Calculated properties

HSE12 predicts that YVO4 (P4/nbm) (remark: doubtful: it includes the strain energy of another functional's geometry) has an energy difference ΔE with respect to the I41/amd phase of 101.3 meV per atom.